First-principles data

With r2SCAN meta-GGA, we obtain for Sc<sub>4</sub>Zn<sub>3</sub>Ge [R-3m, rhombohedral] a mean interband ε2 from 800 to 2500 nm of 23.
With r²SCAN+rVV10, we obtain for Pt2ZrSe4 [I41/a] a net moment of 0.00 μB/atom.
With GGA-PBEsol, we obtain for Zn<sub>3</sub>SSe<sub>2</sub> [Cc, monoclinic] a mean electron mass of 0.12 m_e.
With r²SCAN+rVV10 shifted to the HSE06 gap, we obtain for ZnIn<sub>3</sub>AsTe<sub>4</sub> [P1, triclinic] a refractive index at 589 nm (nearly perpendicular to the ab plane) of 3.55, a refractive index at 589 nm (at 11° from a) of 3.59 and a refractive index at 589 nm (at 15° from b) of 3.63.
Calculations on Li<sub>3</sub>Al<sub>2</sub>CrO<sub>6</sub> [C2/m, monoclinic] with r²SCAN+U yield a net moment of 0.00 μB/atom.
With r2SCAN meta-GGA, we obtain for Cs<sub>2</sub>PaTe<sub>3</sub>O<sub>12</sub> [R-3m, rhombohedral] a colour CIELAB (L*) of 38, a colour CIELAB (a*) of 0.00, a colour CIELAB (b*) of -9 and a colour CIELAB (C*) of 9.
With r2SCAN meta-GGA, we obtain for AgPtRhO<sub>4</sub> [Imma, orthorhombic] a nearest neighbours (Pt–O) of 2.04 Å, a nearest neighbours (Rh–O) of 2.05 Å and a nearest neighbours (Ag–O) of 2.24 Å.
Calculations on Ti<sub>3</sub>Ag [P4/nmm, tetragonal] with r2SCAN meta-GGA yield a states at the Fermi level per eV per atom of its element (Ti 3d) of 1.09 and a states at the Fermi level per eV per atom of its element (Ag 4d) of 0.045.